First-principles data

r²SCAN gives an isolated Rh solute atom in HfN₂Sc in R3̄m a dilute heat of solution of Rh of 2.18 eV, an enthalpy of solution of Rh at saturation of 2.60 eV and a Rh-induced volume change per dopant atom of 0.3 Å^3.